When the neutral manganese vacancy (V_Mn) in Mn5Sr5O13 in P4/m (site 4k at 0.1 0.69 0.5, Mn-rich) is calculated with r²SCAN+U, the change in total magnetic moment is 3 μ_B.
We ran DFT (r2SCAN) on a neutral Ca vacancy in CaZn2Si2O7·H2O in Aea2 (Ca-rich) and found that its change in total magnetic moment is 0.0 μ_B.
We ran DFT (r2SCAN) on the neutral barium vacancy (V_Ba) in CrBa3N3 in P63/m (Ba-rich) and found that its change in total magnetic moment is 0.0 μ_B.
We ran DFT (r2SCAN) on a neutral Mg vacancy in Mg3ZnS4 in P-43m (Mg-rich) and found that its change in total magnetic moment is 0.0 μ_B.
We ran r²SCAN+U on the neutral antimony vacancy (V_Sb) in double perovskite CrCa2SbO6 (Sb-rich) and found that its change in total magnetic moment is -5 μ_B.
When a neutral K vacancy in KV(HPO3)2 in Cmc21 (K-rich) is calculated with r²SCAN+U, the change in total magnetic moment is -1 μ_B.
When the neutral tungsten vacancy (V_W) in WO3 in P-421m (W-rich) is calculated with DFT (r2SCAN), the change in total magnetic moment is 0.0 μ_B.
We ran r²SCAN+U on a neutral Fe vacancy in Ba3FeSbO7 in I4mm (Fe-rich) and found that its change in total magnetic moment is 2 μ_B.